DFT (r2SCAN) run on Tm2CaS4 (space group Pnma) finished: phonon entropy S_ph(50 K) = 21.0 J/(mol K), phonon entropy S_ph(100 K) = 68.6 J/(mol K), phonon entropy S_ph(200 K) = 155.4 J/(mol K), phonon entropy S_ph(298 K) = 217.7 J/(mol K), phonon entropy S_ph(600 K) = 334.6 J/(mol K), phonon entropy S_ph(1000 K) = 422.8 J/(mol K)
DFT (r2SCAN) run on RbEr(SeO3)Cl2 (space group P21/c) finished: phonon entropy S_ph(50 K) = 44.8 J/(mol K), phonon entropy S_ph(100 K) = 106.4 J/(mol K), phonon entropy S_ph(200 K) = 197.6 J/(mol K), phonon entropy S_ph(298 K) = 261.6 J/(mol K), phonon entropy S_ph(600 K) = 387.2 J/(mol K), phonon entropy S_ph(1000 K) = 485.6 J/(mol K)
r2SCAN+rVV10 run on C3H5AgOS2 (space group P21/c) finished: phonon entropy S_ph(50 K) = 28 J/(mol K), phonon entropy S_ph(100 K) = 70 J/(mol K), phonon entropy S_ph(200 K) = 138 J/(mol K), phonon entropy S_ph(298 K) = 190 J/(mol K), phonon entropy S_ph(600 K) = 310 J/(mol K), phonon entropy S_ph(1000 K) = 424 J/(mol K)
DFT (r2SCAN) run on BaAsF5 (space group Pbcm) finished: phonon entropy S_ph(50 K) = 27.3 J/(mol K), phonon entropy S_ph(100 K) = 74.2 J/(mol K), phonon entropy S_ph(200 K) = 153.3 J/(mol K), phonon entropy S_ph(298 K) = 211.4 J/(mol K), phonon entropy S_ph(600 K) = 325.5 J/(mol K), phonon entropy S_ph(1000 K) = 412.3 J/(mol K)
DFT (r2SCAN) run on KCuNpS3 (space group Cmcm) finished: phonon entropy S_ph(50 K) = 25.2 J/(mol K), phonon entropy S_ph(100 K) = 72.0 J/(mol K), phonon entropy S_ph(200 K) = 150.0 J/(mol K), phonon entropy S_ph(298 K) = 204.0 J/(mol K), phonon entropy S_ph(600 K) = 304.8 J/(mol K), phonon entropy S_ph(1000 K) = 380.4 J/(mol K)
r2SCAN+U run on Mn3Fe2Ge3O12 (space group Ia-3d) finished: phonon entropy S_ph(50 K) = 26 J/(mol K), phonon entropy S_ph(100 K) = 102 J/(mol K), phonon entropy S_ph(200 K) = 264 J/(mol K), phonon entropy S_ph(298 K) = 402 J/(mol K), phonon entropy S_ph(600 K) = 700 J/(mol K), phonon entropy S_ph(1000 K) = 942 J/(mol K)
DFT (r2SCAN) run on HfTiO4 (hafnium titanate) (space group P21212) finished: phonon entropy S_ph(50 K) = 6.6 J/(mol K), phonon entropy S_ph(100 K) = 24.6 J/(mol K), phonon entropy S_ph(200 K) = 69.0 J/(mol K), phonon entropy S_ph(298 K) = 109.2 J/(mol K), phonon entropy S_ph(600 K) = 198.6 J/(mol K), phonon entropy S_ph(1000 K) = 271.2 J/(mol K)
DFT (r2SCAN) run on Mn2Ba3S7 (space group I4/mmm) finished: phonon entropy S_ph(50 K) = 55 J/(mol K), phonon entropy S_ph(100 K) = 164 J/(mol K), phonon entropy S_ph(200 K) = 332 J/(mol K), phonon entropy S_ph(298 K) = 443 J/(mol K), phonon entropy S_ph(600 K) = 647 J/(mol K), phonon entropy S_ph(1000 K) = 799 J/(mol K)
DFT (r2SCAN) run on SrSiTeO6 (space group P312) finished: phonon entropy S_ph(50 K) = 9.0 J/(mol K), phonon entropy S_ph(100 K) = 34.2 J/(mol K), phonon entropy S_ph(200 K) = 90.9 J/(mol K), phonon entropy S_ph(298 K) = 144.9 J/(mol K), phonon entropy S_ph(600 K) = 270.9 J/(mol K), phonon entropy S_ph(1000 K) = 378.0 J/(mol K)
r2SCAN+rVV10 run on CsGd2Ag3Te5 (space group Cmcm) finished: phonon entropy S_ph(50 K) = 114 J/(mol K), phonon entropy S_ph(100 K) = 255 J/(mol K), phonon entropy S_ph(200 K) = 430 J/(mol K), phonon entropy S_ph(298 K) = 537 J/(mol K), phonon entropy S_ph(600 K) = 727 J/(mol K), phonon entropy S_ph(1000 K) = 867 J/(mol K)
DFT (r2SCAN) run on ReMgBa2N4 (space group P21/m) finished: phonon entropy S_ph(50 K) = 20.8 J/(mol K), phonon entropy S_ph(100 K) = 64.0 J/(mol K), phonon entropy S_ph(200 K) = 141.6 J/(mol K), phonon entropy S_ph(298 K) = 201.6 J/(mol K), phonon entropy S_ph(600 K) = 324.8 J/(mol K), phonon entropy S_ph(1000 K) = 422.4 J/(mol K)
DFT (r2SCAN) run on Sr2Zn2O2SeS (space group P3m1) finished: phonon entropy S_ph(50 K) = 26.4 J/(mol K), phonon entropy S_ph(100 K) = 82.4 J/(mol K), phonon entropy S_ph(200 K) = 176.8 J/(mol K), phonon entropy S_ph(298 K) = 244.8 J/(mol K), phonon entropy S_ph(600 K) = 375.2 J/(mol K), phonon entropy S_ph(1000 K) = 475.2 J/(mol K)